First-principles data

r2SCAN meta-GGA gives corundum-type Mg4Nb2O9 a unit-cell volume of 321.4 Å³ and a number of formula units Z of 2. HSE06 hybrid DFT gives CaMgSi2P4 (I-4, no. 82) a volume of the unit cell (16 atoms) of 338.5 Å³. GGA-PBEsol gives Sc2TiN3 (I4/mmm) a unit cell volume (12 atoms) of 125.2 Å³. HSE06 hybrid DFT gives ScMo2Al4 (I4/mmm, no. 139) a conventional cell volume of 229.3 Å³ and a number of formula units Z of 2. r²SCAN+U gives Ca3LaCr2Ti2O12 (P1, no. 1) a unit-cell volume (Z = 1) of 223.8 Å³. DFT-LDA predicts that Zr3Cu4Ge2 (P-62m, no. 189) has a unit cell volume (Z = 1) of 135.9 Å³. r2SCAN meta-GGA gives Cr4PtGaS8 (F-43m, no. 216) a unit cell volume of 996.4 Å³ and a number of formula units Z of 4. r2SCAN meta-GGA gives Hg8SeS3Te4 (C2, no. 5) a unit cell volume of 993.3 Å³, a number of formula units Z of 2 and a volume per atom of 31.04 Å³. GGA-PBEsol gives Ni6ZnGe (P4/mmm, no. 123) a unit-cell volume of 87.57 Å³ and a number of formula units Z of 1. GGA-PBEsol predicts that Pt4S (P-421c) has a cell volume V of 149.1 Å³ and a number of formula units Z of 2. r2SCAN meta-GGA gives Ta2CrB6 (P6/mmm, no. 191) a conventional cell volume of 78.75 Å³ and a number of atoms in the cell of 9. PET-OMat-S (machine-learned potential) predicts that BaMn2P2 (P-3m1) has a cell volume V of 97.70 Å³ and a number of formula units Z of 1.